DFT results

With r2SCAN+U+rVV10 with independent particles and r2SCAN+U+rVV10's gap, at long wavelengths, we obtain for TmCuO3 (Pnma) a long-wave birefringence by independent particles of 0.228 and a long-wave refractive index by independent particles of 3.27.
Calculations on SnZn₂SeSCl₄ (Pcca, #54) with r2SCAN+rVV10 with independent particles and HSE06's gap, at long wavelengths yield a long-wave birefringence by independent particles of 0.020 and a long-wave refractive index by independent particles of 2.04.
With r2SCAN+rVV10 with independent particles and HSE06's gap, at long wavelengths, we obtain for HgMg₂Te₃ (Cc, #9) a long-wave birefringence by independent particles of 0.024 and a long-wave refractive index by independent particles of 2.57.
With r2SCAN with independent particles and HSE06's gap, at long wavelengths, we obtain for orthorhombic TiGd₂O₅ a long-wave birefringence by independent particles of 0.016 and a long-wave refractive index by independent particles of 2.01.
Calculations on Cu₃Ra₂O₅ (Cmmm, #65) with r2SCAN+U with independent particles and r2SCAN+U's gap, at long wavelengths yield a long-wave birefringence by independent particles of 0.913 and a long-wave refractive index by independent particles of 2.55.